Calculations on Nb2CuAl intermetallic (#47) with GGA-PBEsol yield a cell volume V (4 atoms) of 61.78 Å³. With r²SCAN, we obtain for calcium platinum arsenide (CaPtAs) (#187) a cell volume V (3 atoms) of 63.99 Å³. With SevenNet-l3i5 (machine-learned potential), we obtain for copper mercury tin telluride (Cu2HgSnTe4) (#5) a unit cell volume (16 atoms) of 498.6 Å³. Calculations on gadolinium copper titanium oxide (Gd2CuTiO6) (#26) with r2SCAN+U yield a unit cell volume (60 atoms) of 793.2 Å³. With GFN1-xTB (tight binding), we obtain for SnSi2 (I4/mmm) a conventional cell volume (6 atoms) of 100.4 Å³. With r²SCAN, we obtain for magnesium rhodium arsenide (Mg3Rh4As) (#123) a cell volume V of 115.6 Å³ and a number of formula units Z of 1. With r²SCAN, we obtain for rubidium potassium cadmium telluride (RbKCdTe) (#216) a conventional cell volume (Z = 4) of 617.3 Å³. With r²SCAN, we obtain for Pd4Pt3Cu4 intermetallic (#166) a volume of the unit cell (hexagonal axes, Z = 3) of 460.0 Å³. With PET-MAD-S 1.6 (machine-learned potential), we obtain for CdSiSbAs (#24) a cell volume of 432.8 Å³ and a number of atoms in the cell of 16. With r²SCAN, we obtain for Y2PtSn intermetallic (#11) a cell volume (Z = 2) of 200.7 Å³. Calculations on terbium zinc germanide (Tb4Zn5Ge6) (#36) with r²SCAN yield a volume of the unit cell of 1220 Å³ and a number of atoms in the cell of 60. With r2SCAN+rVV10, we obtain for rubidium silver palladium chloride (RbAgPdCl6) (#149) a volume of the unit cell of 264.0 Å³ and a number of atoms in the cell of 9. Calculations on La6Ge2SbTe3 (#12) with r2SCAN+rVV10 yield a unit cell volume of 795.8 Å³ and a number of atoms in the cell of 24. With r²SCAN, we obtain for Hf2TcZn (Fm-3m) a unit cell volume of 280.5 Å³, a number of atoms in the cell of 16 and a volume per atom of 17.53 Å³. Calculations on ZnHgSTe (#160) with Stillinger-Weber (force field) yield a unit cell volume (hexagonal axes) of 319.4 Å³ and a number of formula units Z of 3. Calculations on chalcopyrite AGSe (#122) with GGA-PBEsol yield a conventional cell volume of 391.3 Å³ and a number of atoms in the cell of 16. With r²SCAN, we obtain for calcium zinc fluoride (CaZn2F6) (#162) a conventional cell volume (9 atoms) of 116.5 Å³ and a volume per atom of 12.95 Å³. With MS-B86bl, we obtain for SrB2C2 (P4/mbm) a cell volume V (10 atoms) of 122.0 Å³. With r2SCAN+rVV10, we obtain for ScAlO3 (R-3) a volume of the conventional unit cell (hexagonal axes, 30 atoms) of 298.8 Å³. Calculations on hcp chromium (#194) with PET-OMat-S (machine-learned potential) yield a conventional cell volume (2 atoms) of 23.83 Å³. Calculations on CuAu-ordered InGaSb2 with PBE+D4 yield a unit-cell volume of 128.0 Å³ and a number of atoms in the cell of 4. Calculations on InB4N5 (#160) with GGA-PBE yield a conventional cell volume (hexagonal axes) of 232.6 Å³ and a number of formula units Z of 3. With r2SCAN+D3(BJ), we obtain for C6FI2N3O6 (#5) a volume of the conventional unit cell of 583.5 Å³, a number of formula units Z of 2 and a volume per atom of 16.21 Å³. With GGA-PBEsol, we obtain for Co3RuAg6Cu6 intermetallic (#6) a volume of the conventional unit cell of 214.8 Å³, a number of atoms in the cell of 16 and a volume per atom of 13.43 Å³.